Calculated properties

Formula  Space group  Method  Remark  Net moment [μB/formula unit]
RbIrTcF6  F-43m  r2SCAN  -  0.00
tetragonal CaTa2Ru3  P4/mmm, no. 123  r2SCAN  -  0.00
monoclinic Ag3SnAs7  P21/m, no. 11  r2SCAN  -  0.00
orthorhombic VSiCSn  Pmm2, no. 25  PBE  not the ground state  1.77
trigonal PdTe2  P-3m1, no. 164  r²SCAN+rVV10  -  0.00
monoclinic CoPdNi4B2  Pm, no. 6  HSE06  another spin order may be lower  2.73
rhombohedral PbMnF6  R-3m, no. 166  N12  other calculations of this phase find no net moment  3.00
tetragonal KLi2TaTe4  I-42m, no. 121  r²SCAN+rVV10  -  0.00
orthorhombic Ca2Ir3Ge5  Ibam, no. 72  r2SCAN  -  0.00
rhombohedral Ag2SrI4  R3m, no. 160  r²SCAN+rVV10  -  0.00
Ca2Mn3AgGe4  C222  HSE06  another spin order may be lower  13.43
tetragonal VFeRhIr  I-4m2, no. 119  r2SCAN  -  0.00
Rb2Ti3Ru3Te6  P-6  r2SCAN  -  0.00
zinc-blende ZnPo  -  r²SCAN+rVV10  -  0.00
Pb2ErNbO6  Fm-3m  MVS  another spin order may be lower  3.01
CaTi2CrO7  P21/m  r2SCAN  another spin order may be lower  2.00
rhombohedral Cu3TaSe3S  R3m, no. 160  r²SCAN+D4  -  0.00
LaBi3Mn8O20  Pm  r²SCAN+U  -  0.00
ZrMnZn3Hg  R3m  WC  another spin order may be lower  1.17
rhombohedral SiP4  R-3m, no. 166  r2SCAN  -  0.00
hexagonal Zr2NiAs2  P63/mmc, no. 194  r2SCAN  -  0.00
monoclinic Cs4Fe2O5  C2, no. 5  r²SCAN+rVV10  -  0.00
monoclinic Cu8Ti2Pt  C2/m, no. 12  PBEsol  another spin order may be lower  0.67
monoclinic CrFeAs2  P21/m, no. 11  r2SCAN  -  0.00